Computed values

In3PS3 in Pmn21 by r²SCAN and r²SCAN+rVV10 (remark: signs depend on the cell's orientation) → electrons' part of the Pockels coefficient (r51) -2.92 pm/V, electrons' part of the Pockels coefficient (r13) -2.83 pm/V, electrons' part of the Pockels coefficient (r23) 2.59 pm/V, electrons' part of the Pockels coefficient (r42) 2.62 pm/V, electrons' part of the Pockels coefficient (r33) -0.79 pm/V
orthorhombic Cd1 Mg2 S3 in Fdd2 by r2SCAN (remark: signs depend on the cell's orientation) → electrons' part of the Pockels coefficient (r13) -1.03 pm/V, electrons' part of the Pockels coefficient (r23) 1.05 pm/V, electrons' part of the Pockels coefficient (r42) 1.05 pm/V, electrons' part of the Pockels coefficient (r51) -1.04 pm/V, electrons' part of the Pockels coefficient (r33) -0.02 pm/V
orthorhombic As2 Ca2 Cd1 in Cmc2_1 by r²SCAN and r²SCAN+rVV10 (remark: signs depend on the cell's orientation) → electrons' part of the Pockels coefficient (r33) 1.19 pm/V, electrons' part of the Pockels coefficient (r51) -0.54 pm/V, electrons' part of the Pockels coefficient (r23) 0.48 pm/V, electrons' part of the Pockels coefficient (r13) -0.52 pm/V, electrons' part of the Pockels coefficient (r42) 0.51 pm/V